Computed values

| Compound | Theory | Unit cell volume (hexagonal axes) [Å³] | Number of formula units Z |
|---|---|---|---|
| corundum-type vanadium sesquioxide | DFT (r2SCAN) | 300.1 | 6 |